Task: estimate the N12 result for Al2In3P3As2 (space group No. 160) (-3.6% biaxial strain in the (0001) plane, other dimensions held).
Answer: hole effective mass mh* harmonically averaged over directions 0.223 mₑ

Task: estimate the HSE06 result for CuIn2O4 (space group No. 130) (remark: not the ground state).
Answer: maximum atom-resolved spin moment 0.689 Bohr magnetons

Task: estimate the r²SCAN+U result for CoReO4 (space group Cmmm).
Answer: principal EFG component Vzz at the Co site 9.30 ×10²¹ V/m², quadrupole asymmetry parameter for cobalt 0.77, unsigned quadrupole coupling constant (QCC) of Co 94.4 MHz, highest zero-field quadrupole resonance frequency of the Co nuclei 19.0 MHz, principal EFG component Vzz at the Re site -31.4 ×10²¹ V/m² and quadrupole asymmetry parameter for rhenium 0.65

Q: What does r²SCAN+rVV10 shifted to the HSE06 gap give for C12H14ClNO2S (space group No. 2)?
A: The long-wavelength index of refraction is 1.77, the electronic dielectric constant is 3.12, the refractive index at a wavelength of 589 nm is 1.82, the Δn (long-wavelength limit) is 0.427, the birefringence at a wavelength of 589 nm is 0.500 and the V-number is 20.

Task: estimate the r²SCAN+rVV10 result for the (101) surface of Cs4Te2Se3S (space group No. 6).
Answer: γ_surf 0.26 J m-2

Q: What does r2SCAN give for Pb3HgSe2Te2 (space group No. 65) (-1.2% biaxial strain in the (010) plane)?
A: The distance from tellurium to the furthest atom in its first coordination sphere is 3.276 Å and the out-of-plane strain ε⊥ for the (010) orientation is 0.563 %.

Q: What does r2SCAN give for Mo2RhCsO8 (space group No. 164)?
A: The electron band mass is 3.00 mₑ.

Q: What does r2SCAN give for Au6Zn7 (space group R-3m)?
A: The ρλ product along the least favorable axis is 16.4 ×10⁻¹⁶ Ω m².

Q: What does r2SCAN give for Th2YP3 (space group No. 71)?
A: The reflectivity at 450 nm is 31 %, the reflectivity at 550 nm is 25 %, the reflectivity at 633 nm is 20 % and the reflectivity at 650 nm is 18 %.

Task: estimate the r2SCAN result for the (20-1) surface of MnV10 (space group No. 12) (V termination above V, V, V, V and Mn).
Answer: magnetic moment within the atomic spheres of the uppermost V atoms 1.79 Bohr magnetons and magnetic moment within the atomic spheres of the uppermost Mn atoms 2.23 Bohr magnetons

Q: What does r2SCAN give for SnAu3Ba (space group No. 107)?
A: The formation enthalpy is -0.58 eV atom⁻¹.

Q: What does r²SCAN+rVV10 give for amorphous Si95Sr5 oxynitride with 48% N (remark: a learned potential made the glass)?
A: The harmonic heat capacity at 500 K is 0.913 J/(g K) and the harmonic heat capacity at 600 K is 0.977 J/(g K).